Calculations on AgI<sub>3</sub>Li<sub>2</sub> (Cc, No. 9) with r2SCAN+rVV10 shifted to the HSE06 gap yield an E<sub>onset</sub> (direct absorption, α = 1/μm) of 4.20 eV, a theoretical excess of the optical onset over the energy gap of 0.07 eV, an E<sub>onset</sub> (direct absorption, α = 10/μm) of 4.88 eV, an α at 589 nm (direct transitions only) of 0.00 per μm and a η<sub>max</sub> of an ideal 0.5 μm thick solar cell (direct transitions only) of 0.0 %.
Calculations on a V<sub>O</sub><sup>0</sup> center in MgO<sub>4</sub>Zn<sub>3</sub> (Pmn2<sub>1</sub>, No. 31) (site 4b at 0.25 0.33 0.12, O-rich) with r2SCAN yield an E<sub>f</sub> (unrelaxed) of 4.95 eV and a change in total magnetization of 0.0 μ_B.
Calculations on Pm-3m Rb3AuO(110) on P-4m2 Si3Ge(112) [diamond structure (110)] with r2SCAN+rVV10 yield an ideal work of separation (W<sub>sep</sub>) of 0.561 J m⁻² and a shortest interfacial contact distance of 3.58 Å.
With r2SCAN, we obtain for GeSe<sub>2</sub>SiY<sub>4</sub> (Cmmm, No. 65) (on the lattice of Y4SiGeTe2) a theoretical band gap of 0.00 eV.
With r2SCAN, we obtain for Pd5Pt6Au (Immm) a g(E<sub>F</sub>) of 1.58 per eV per atom.
Calculations on CoHfSi (Pnma, No. 62) with rMS-RPBEl yield a density of states within about 0.4 eV of the Fermi energy of 0.651 states/eV per atom.
With r2SCAN + spin-orbit coupling, we obtain for holes in GaPO4 (C2221) (remark: The holes are so heavy that they may hop rather than move in bands, which the calculation assumes) a max. power factor/τ (T = 300 K) of 16 ×10¹⁰ W/(m K² s), a max. power factor/τ (T = 600 K) of 16 ×10¹⁰ W/(m K² s) and a max. power factor/τ (T = 900 K) of 15 ×10¹⁰ W/(m K² s).
With r2SCAN, we obtain for diindium trioxide (Pbcn, No. 60) (+1.5% uniaxial strain along [010], other dimensions held) a static k value of 14.0.